Computed values

At the r2SCAN+rVV10 level, FeC6O2N6H8 in C2/m shows a volume per atom of 10.5 A^3/atom.
According to r2SCAN+rVV10, AgCuGeTe₄Zn in I4̄ has a volume per atom of 28.4 A^3/atom.